| formula | space group | case | theory | mean atomic volume [Å3/atom] |
|---|---|---|---|---|
| Mg2Nb2CSe2Cl2 | P-3m1 | - | optB86b-vdW | 18.1 |
| SrSb4O6Br2 | I4/mmm | -1.5% biaxial strain in the (001) plane | r²SCAN+D3(BJ) | 17.6 |